r2SCAN predicts that InGaAlP3 (Cm) has a volume of the conventional unit cell (Z = 2) of 264.4 Å³ and a volume per atom of 22.03 Å³.
PBEsol+U gives Cs2KCrF6 (Fm-3m) a volume of the conventional unit cell (40 atoms) of 720.7 Å³ and a volume per atom of 18.02 Å³.
SevenNet-0 (machine-learned potential) gives Cu3SbS4 (P-43m) a volume of the conventional unit cell of 158.7 Å³, a number of formula units Z of 1 and a volume per atom of 19.84 Å³.
PBE predicts that rhombohedral In2O3 has a volume of the conventional unit cell (hexagonal axes, Z = 6) of 397.5 Å³.
PET-OMat-S (machine-learned potential) gives SrRu2As2 (I4/mmm) a volume of the conventional unit cell of 202.0 Å³ and a number of formula units Z of 2.
PBEsol predicts that Zr6CrSb2 (P-62m) has a volume of the conventional unit cell of 187.1 Å³ and a number of formula units Z of 1.
SevenNet-l3i5 (machine-learned potential) predicts that Cd5OS4 (I-4m2) has a volume of the conventional unit cell of 480.7 Å³ and a number of formula units Z of 2.
r2SCAN predicts that Y2Mg7 (R3m) has a volume of the conventional unit cell (hexagonal axes, 54 atoms) of 1382 Å³ and a volume per atom of 25.59 Å³.
PBE predicts that LuYAl2O6 (P4/mmm) has a volume of the conventional unit cell (10 atoms) of 100.4 Å³.
r2SCAN predicts that Ni5Pd3 (P4/mmm) has a volume of the conventional unit cell (Z = 1) of 98.32 Å³ and a volume per atom of 12.29 Å³.
LDA predicts that RuCu2Al6 (I4/mmm) has a volume of the conventional unit cell of 282.8 Å³ and a number of formula units Z of 2.
PET-OMat-S (machine-learned potential) predicts that Hg4Se2STe (Pm) has a volume of the conventional unit cell (8 atoms) of 250.6 Å³.
PET-MAD-S 1.6 (machine-learned potential) predicts that MgPtZn (Amm2) has a volume of the conventional unit cell of 181.9 Å³ and a number of formula units Z of 4.
r2SCAN predicts that Sc5SiTe5 (C2/m) has a volume of the conventional unit cell (22 atoms) of 583.8 Å³.
r²SCAN+rVV10 predicts that Li3AgTh2Te6 (C2/m) has a volume of the conventional unit cell of 698.9 Å³ and a number of atoms in the cell of 24.
PET-MAD-S 1.6 (machine-learned potential) gives MgIn2SnAs4 (C2) a volume of the conventional unit cell (Z = 2) of 449.7 Å³ and a volume per atom of 28.11 Å³.